1. monoclinic O20 Re1 Ta3 V4 [Pm]: PBE+U (remark: another spin order may be lower) magnetic moment 1.93 μB per formula unit
2. hexagonal Hf3 Ir3 Ti2 [P6_3/mcm]: r2SCAN meta-GGA magnetic moment 0.00 μB per formula unit
3. tetragonal Nb2 O3 Ti1 [P4/mmm]: r2SCAN+U magnetic moment 0.00 μB per formula unit
4. pyrochlore Cd2Nb2O7: r2SCAN meta-GGA magnetic moment 0.00 μB per formula unit
5. cubic Ag3 Mn1 [Pm-3m]: GGA-PBEsol (remark: not the ground state) magnetic moment 4.25 μB per formula unit
6. cubic Bi1 Eu3 N1 [Pm-3m]: r2SCAN meta-GGA magnetic moment 20.99 μB per formula unit
7. tetragonal Cu2 Mn4 N1 Pd2 [I4/mmm]: r2SCAN meta-GGA magnetic moment 0.62 μB per formula unit
8. trigonal Cs2 F6 Pt1 [P-3m1]: r2SCAN+rVV10 magnetic moment 0.00 μB per formula unit
9. orthorhombic Cu2 Np1 O8 Ru1 [Cmmm]: r2SCAN+U magnetic moment 1.00 μB per formula unit
10. orthorhombic As1 Fe4 P1 [Imma]: HSE06 hybrid DFT (remark: not the ground state; doubtful: the cell isn't fully relaxed) magnetic moment 12.84 μB per formula unit
11. bridgmanite (MgSiO3) [Pnma]: r2SCAN meta-GGA magnetic moment 0.00 μB per formula unit
12. MnCoP2 [Pmn21]: r2SCAN meta-GGA magnetic moment 0.00 μB per formula unit
13. monoclinic Al2 La2 Si3 [C2/m]: r2SCAN meta-GGA magnetic moment 0.00 μB per formula unit
14. orthorhombic Ga1 Li1 O2 [Pmc2_1]: HSE06 hybrid DFT magnetic moment 0.00 μB per formula unit
15. hexagonal Ga2 Pu1 [P6/mmm]: mTASK magnetic moment 6.08 μB per formula unit
16. Sn20Te9S30Cl20 [P1]: r2SCAN+rVV10 magnetic moment 0.00 μB per formula unit
17. tetragonal Co2 In3 Pd11 S2 [I4/mmm]: r2SCAN meta-GGA (remark: the magnetic order is undecided) magnetic moment 0.00 μB per formula unit
18. SrB2O4 [Pbca]: r2SCAN meta-GGA magnetic moment 0.00 μB per formula unit
19. hexagonal Ba1 Mn1 O3 [P6_3mc]: B3LYP (remark: in its own antiferromagnetic order) magnetic moment 0.00 μB per formula unit
20. hexagonal Mo1 P1 Zr1 [P-62m]: r2SCAN meta-GGA magnetic moment 0.00 μB per formula unit
21. rhombohedral Ba1 C2 Ni1 O6 [R-3m]: HISS (remark: not the ground state) magnetic moment 2.0 μB per formula unit
22. orthorhombic Cu2 Ir1 Ni5 [Immm]: r2SCAN meta-GGA magnetic moment 3.86 μB per formula unit
23. Ba3RuO5 [Immm]: r2SCAN meta-GGA magnetic moment 0.00 μB per formula unit
24. hexagonal Ce1 In1 Pd1 [P-62m]: GGA-PBE magnetic moment 0.19 μB per formula unit
25. monoclinic Cu6 O16 Tc5 [C2]: r2SCAN+U+rVV10 (remark: the magnetic order is undecided) magnetic moment 0.00 μB per formula unit
26. rhombohedral Ba1 Bi3 K3 S8 Sr1 [R-3m]: r2SCAN+rVV10 magnetic moment 0.00 μB per formula unit
27. tetragonal Cu1 O5 Ru1 [I4/mmm]: r2SCAN+rVV10 magnetic moment 0.00 μB per formula unit
28. Pb2CoMnO6 [R3]: r2SCAN+U magnetic moment 6.0 μB per formula unit
29. TaNbTiVO8 [Cm]: HSEsol (remark: another spin order may be lower) magnetic moment 2.60 μB per formula unit
30. orthorhombic Fe2 Ir1 [Cmcm]: r2SCAN meta-GGA magnetic moment 7.0 μB per formula unit
31. tetragonal NaAlH4: rev-vdW-DF2 magnetic moment 0.00 μB per formula unit
32. Er2Mn3Si [R-3m]: r2SCAN meta-GGA (remark: 4f moments left out) magnetic moment 0.00 μB per formula unit